DFT results

ordered In<sub>0.25</sub>Al<sub>0.75</sub>N in Cm, monoclinic, Al vacancy (V<sub>Al</sub>), site 2a at 0.75 0 0.09 by r²SCAN with HSE06 band edges (remark: further charges may be stable) -> number of unpaired electrons in the +3 charge state 0.00, number of unpaired electrons in the +2 charge state 1, number of unpaired electrons in the 0 charge state 3, number of unpaired electrons in the -1 charge state 2, number of unpaired electrons in the -2 charge state 1, number of unpaired electrons in the -3 charge state 0.00
Fr2TlBiI6 in Fm-3m by r²SCAN+rVV10 -> bulk modulus B<sub>0</sub> 16 GPa
CuAuAl<sub>2</sub>Te<sub>4</sub> in I-4, tetragonal by r²SCAN + SOC -> intrinsic carrier concentration n<sub>i</sub> at T = 600 K 1.6e+14 cm⁻³, intrinsic carrier concentration n<sub>i</sub> at T = 900 K 1.7e+16 cm⁻³
MgAl<sub>2</sub>N<sub>2</sub> in R-3m, rhombohedral by HSE -> theoretical band gap 1.26 eV
Mg<sub>2</sub>CdHg<sub>2</sub>Te<sub>5</sub> in C222<sub>1</sub>, orthorhombic by r²SCAN -> ΔH<sub>f</sub> -0.61 eV atom⁻¹
La<sub>3</sub>AuAl<sub>3</sub> in C2/m, monoclinic by r²SCAN -> CIELAB lightness L* 80, a* coordinate in CIELAB color space 0.00, CIELAB b* (+ yellow, − blue) -1, chroma (C*<sub>ab</sub>) 1
In<sub>2</sub>Te<sub>2</sub>S in Imm2, orthorhombic, electron transport by r²SCAN + SOC -> S (300 K, doping 1e+18 cm⁻³) -265 μV K⁻¹, S (300 K, doping 1e+19 cm⁻³) -108 μV K⁻¹, S (300 K, doping 1e+20 cm⁻³) -92 μV K⁻¹, S (300 K, doping 1e+21 cm⁻³) -37 μV K⁻¹
film of Na (110) on rock salt-structured HfN (110) by r²SCAN+rVV10 -> work of separation W<sub>sep</sub> 1.57 J/m², work of adhesion (capped at twice the metal surface energy) 0.53 J/m², contact angle 0 deg, separation between the metal and substrate slabs 2.10 Å
CaTaN<sub>2</sub> in R-3m, rhombohedral by r²SCAN -> ω<sub>log</sub> (r2SCAN) 18.0 meV, clean-limit London penetration depth (r2SCAN) 55 nm, ξ<sub>clean</sub> (r²SCAN) 22 nm, Fermi-surface variation of the superconducting energy gap Δ calculated with r2SCAN 26 %, λ<sub>ep</sub>⟨(ħω)²⟩ with the r²SCAN functional 1296 meV²
alpha-V<sub>2</sub>C by DFT-LDA -> longitudinal sound speed c<sub>l</sub> 8.64 km/s, transverse sound velocity 4.67 km/s, Debye temperature (Θ<sub>D</sub>) 711 K; vs experiment: V2C (phase not stated): Debye temperature = 490 K (calorimetric, low-temperature specific heat)
Pd<sub>2</sub>Cu<sub>3</sub>Zn<sub>3</sub> in Pmmm, orthorhombic by r²SCAN -> resistivity × MFP, worst axis 11.5 ×10⁻¹⁶ Ω m²
BiAlIrO<sub>6</sub> in P-31c, trigonal by r²SCAN -> Pugh ratio (K/G) 1.91, longitudinal speed of sound 5.44 km/s, transverse elastic wave velocity v<sub>t</sub> 3.02 km/s, average elastic wave velocity v<sub>m</sub> 3.36 km/s, Debye temperature (Θ<sub>D</sub>) 436 K, κ<sub>L</sub>,min 1.2 W/m·K
CaAl in Pmmn, orthorhombic by r²SCAN -> density of states at the Fermi level 0.46 per eV per atom
Ag<sub>2</sub>CdO<sub>4</sub> in I4<sub>1</sub>/amd, tetragonal by r²SCAN -> V<sub>zz</sub> at the Ag nucleus -11.9 ×10²¹ V/m², electric field gradient asymmetry η at the silver nucleus 0.36, V<sub>zz</sub> at the Cd nucleus -6.66 ×10²¹ V/m², electric field gradient asymmetry η at the cadmium nucleus 0.00, V<sub>zz</sub> at the O nucleus -11.0 ×10²¹ V/m², electric field gradient asymmetry η at the oxygen nucleus 0.01
α-FeSi<sub>2</sub> on top of Ga<sub>2</sub>AsP (001) by r²SCAN with HSE06 band edges (remark: this method failed a lab check: a barrier's change between two contacts on one III–V crystal; this method failed a lab check: a barrier's change between two nitrides or other such compounds on Si or Ge) -> Schottky barrier Φ<sub>n</sub> 0.97 eV, Schottky barrier Φ<sub>p</sub> 0.84 eV
CdIn<sub>2</sub>SiN<sub>4</sub> in I-42m, tetragonal by HSE -> a-axis lattice constant 4.902 Å, c-axis lattice parameter 8.993 Å, theoretical density 6.548 g/cm^3, avg. NN distance r<sub>NN</sub> 1.919 Å, shortest bond length from N to its first coordination sphere 1.757 Å, distance from nitrogen to the furthest atom in its first coordination sphere 1.757 Å
CaAu<sub>2</sub>Ga<sub>3</sub> in C2/m, monoclinic by r²SCAN -> Im ε<sub>inter</sub> at ħω = 3 eV 11, Im ε<sub>inter</sub> at ħω = 5 eV 4.7
BaMg(SO<sub>4</sub>)<sub>2</sub> in R-3, rhombohedral by r²SCAN -> ΔE<sub>hull</sub> 5 meV/atom, cohesive energy per atom 4.98 eV atom⁻¹, theoretical density 3.85 g/cm^3
Bi<sub>2</sub>Se<sub>3</sub> (0001) on a Ba<sub>2</sub>ZrS<sub>4</sub> (001) substrate by r²SCAN+rVV10 with HSE06 band edges -> valence band offset ΔE<sub>v</sub> (positive if lower in Ba<sub>2</sub>ZrS<sub>4</sub>) -0.38 eV
TeAs<sub>2</sub> in P-3m1, trigonal, at 1 GPa by optB88-vdW -> theoretical band gap 0.00 eV
C<sub>8</sub>H<sub>12</sub>HgN<sub>2</sub>S<sub>2</sub> in C2/c, monoclinic by r²SCAN+rVV10 shifted to the HSE06 gap -> refractive index n for 589 nm light polarised at 39° to the c axis 1.91, refractive index n<sub>b</sub> at 589 nm 2.07, index of refraction at 50° to the a-axis for a wavelength of 589 nm 2.30
MgIn8 in I4/mmm by r²SCAN -> volume 25.4 Å^3/atom
InAl<sub>2</sub>As<sub>3</sub> in Cc, monoclinic by r²SCAN+rVV10 -> theoretical minimum direct energy gap 1.74 eV
MgSnAsP in Cc, monoclinic, (010) slab, terminated by Mg over SnAsP by r²SCAN+rVV10 -> Δz of surface Mg (positive away from the slab center) -0.41 Å